DFT results

When half-Heusler lanthanum platinum bismuthide (space group F-43m, cubic) is calculated with MACE-MPA-0 (machine-learned potential), the cell volume (12 atoms) is 335.1 Å³.

When In₃GaP₃Bi (space group Pmm2, orthorhombic) is calculated with DFT (PBE), the cell volume is 224.3 Å³ and the number of atoms in the cell is 8.

We ran PET-MAD-S 1.6+D3(BJ) (machine-learned potential) on zirconium pentatelluride (space group Cmcm, orthorhombic) and found that its cell volume is 799.0 Å³, its number of formula units Z is 4 and its volume per atom is 33.29 Å³.

We ran MACE-MPA-0 (machine-learned potential) on BaSnHf₂O₆ (space group P4/mmm, tetragonal) and found that its cell volume (10 atoms) is 145.7 Å³.

When Rb₃Re₂NCl₁₀ (space group I4/mmm, tetragonal) is calculated with r²SCAN+rVV10, the cell volume (Z = 2) is 870.1 Å³.

When AcHAt₂ (space group R3m, rhombohedral) is calculated with r²SCAN+rVV10, the cell volume (hexagonal axes, Z = 3) is 410.9 Å³.

We ran DFT (PBEsol) on Rb8AgAuBr6 (space group Immm) and found that its cell volume (Z = 2) is 1308 Å³.

We ran r²SCAN+rVV10 on Hf₈Hg₅C₇ (space group R-3m, rhombohedral) and found that its cell volume (hexagonal axes) is 924.0 Å³, its number of atoms in the cell is 60 and its volume per atom is 15.40 Å³.

When Hf₂CN (space group P-3m1, trigonal) is calculated with DFT (PBEsol), the cell volume (Z = 1) is 47.46 Å³.

When KAgSe (space group P4/nmm, tetragonal) is calculated with r2SCAN meta-GGA, the cell volume is 156.3 Å³ and the number of atoms in the cell is 6.

When V2Ni6Ru (space group C2/m) is calculated with r2SCAN meta-GGA, the cell volume (Z = 2) is 202.7 Å³ and the volume per atom is 11.26 Å³.

When K₂Ag₂Ca₃Br₁₀ (space group C2/m, monoclinic) is calculated with r2SCAN meta-GGA, the cell volume is 1040 Å³ and the number of formula units Z is 2.